First-principles data

At the r2SCAN+rVV10 with HSE06 band edges level, a missing Tl atom (V$_\text{Tl}$) in TlRe$_{3}$Se$_{4}$Cl$_{2}$ (P$\bar{1}$, No. 2) (in the growth environment that most promotes this defect) (remark: further charges may be stable) shows a defect formation energy E^f for a mid-gap Fermi level of -0.12 eV.
According to r2SCAN+rVV10 with HSE06 band edges, a Sb-for-Sn substitution (Sb$_\text{Sn}$) in AgCuZnSnTe$_{4}$ (I$\bar{4}$, No. 82) (in the growth environment that most promotes this defect) has a defect formation energy E^f for a mid-gap Fermi level of 0.68 eV.
At the r2SCAN+rVV10 with HSE06 band edges level, a Ba-for-Rb substitution (Ba$_\text{Rb}$) in Rb$_{2}$TbScTe$_{4}$ (P2/m, No. 10) (1e site at (0.5, 0.5, 0), most favorable growth conditions for the defect) shows a defect formation energy E^f for a mid-gap Fermi level of -0.09 eV.
According to r2SCAN with HSE06 band edges, a missing Se atom (V$_\text{Se}$) in chalcopyrite copper indium diselenide (I$\bar{4}$2d, No. 122) (in the growth environment that most promotes this defect) has a defect formation energy E^f for a mid-gap Fermi level of 1.35 eV.
At the r2SCAN with HSE06 band edges level, a Mg-for-Al substitution (Mg$_\text{Al}$) in quartz-type aluminum arsenate (in the growth environment that most promotes this defect) (remark: further charges may be stable) shows a defect formation energy E^f for a mid-gap Fermi level of 1.40 eV.